K2NiF4-type SnBa2O4
functional: DFT-r2SCAN
unit cell volume (Z = 2): 230.6 Å³

LiAs (space group P4/mmm)
functional: LAK
unit cell volume (Z = 1): 32.76 Å³

Y8C3As2 (space group C2/m)
functional: DFT-r2SCAN
unit cell volume (26 atoms): 629.5 Å³
volume per atom: 24.21 Å³

AlSc2Ga3P5N (space group P31m)
functional: DFT-PBEsol
unit cell volume: 240.2 Å³
number of atoms in the cell: 12

C17H16O3 (space group P21)
functional: r²SCAN+rVV10
unit cell volume (Z = 2): 648.7 Å³

PdSbI (space group P2_13)
functional: DFT-r2SCAN
unit cell volume: 317.0 Å³
number of atoms in the cell: 12

ZnPSeS2 (space group C2/m)
functional: DFT-r2SCAN
unit cell volume (Z = 4): 442.2 Å³
volume per atom: 22.11 Å³

TiSi5N8 (space group I-4)
functional: DFT (LDA)
unit cell volume: 276.3 Å³
number of formula units Z: 2

InCa2 (space group Pnma)
functional: DFT-r2SCAN
unit cell volume: 385.4 Å³
number of atoms in the cell: 12

NaHS (space group I4/m)
functional: r²SCAN-L
unit cell volume (Z = 8): 399.4 Å³

B2 AuY
functional: optB88-vdW
unit cell volume (2 atoms): 46.23 Å³
volume per atom: 23.11 Å³

C10H10N8 (space group P2_1/c)
functional: r²SCAN+rVV10
unit cell volume (56 atoms): 513.0 Å³

Al8Ir2Mn (space group Immm)
functional: DFT-r2SCAN
unit cell volume (Z = 2): 326.5 Å³
volume per atom: 14.84 Å³

MnNi3 (space group Pm-3m)
functional: MACE-MPA-0 (machine-learned potential)
unit cell volume (Z = 1): 45.77 Å³

Ga2Yb (space group P6_3/mmc)
functional: DFT-r2SCAN
unit cell volume (6 atoms): 120.5 Å³

SnAu3Cu2 (space group Cmmm)
functional: DFT-PBEsol
unit cell volume (12 atoms): 193.1 Å³
volume per atom: 16.09 Å³

MoCr2Li3O6 (space group C2/m)
functional: DFT-r2SCAN
remark: doubtful
unit cell volume (24 atoms): 216.9 Å³
volume per atom: 9.039 Å³

RuPrBa2O6 (space group I4/mmm)
functional: DFT-PBEsol
unit cell volume (Z = 2): 289.6 Å³
volume per atom: 14.48 Å³

ZnCdMg2O4 (space group Cm)
functional: DFT-PBE
unit cell volume: 213.0 Å³
number of atoms in the cell: 16

Cu4PtSc (space group F-43m)
functional: DFT-r2SCAN
unit cell volume (Z = 4): 319.7 Å³
volume per atom: 13.32 Å³

Cu2Sc (space group I4/mmm)
functional: PET-OMAD-S (machine-learned potential)
unit cell volume: 87.15 Å³
number of formula units Z: 2

MgSe (space group P4_2/mnm)
functional: DFT-PBEsol
unit cell volume: 218.2 Å³
number of atoms in the cell: 8

SnZnSb2 (space group P-42c)
functional: r²SCAN+rVV10
unit cell volume: 497.0 Å³
number of atoms in the cell: 16

ZnAg2F5 (space group Cmcm)
functional: r²SCAN+SOC
unit cell volume (Z = 4): 493.7 Å³